[r2SCAN] Sc3Ag2Ga4 in C2/m: elastic constant C44 = 53.0 GPa, elastic constant C55 = 48.8 GPa, elastic constant C66 = 58.1 GPa, elastic constant C15 = -18.3 GPa, elastic constant C25 = -4.5 GPa, elastic constant C35 = -16.2 GPa
[r2SCAN+rVV10] TlCdPuTe3 in Cmcm: site-projected magnetic moment of Pu = 4.99 μ_B
[PBE0] bixbyite In2O3 in Ia-3, Mg on In's site next to Ti on In's site (remark: the host may rearrange around Mg_In–Ti_In(+2)): (2+/+) charge transition level above the VBM = 0.58 eV
[r2SCAN+rVV10 shifted to the HSE06 gap] orthorhombic MgGdCsS3 in Cmcm: refractive index for 589 nm light polarised parallel to the a-axis = 2.21, refractive index at 589 nm for light polarized along b = 2.10, refractive index for 589 nm light polarised parallel to the c-axis = 2.17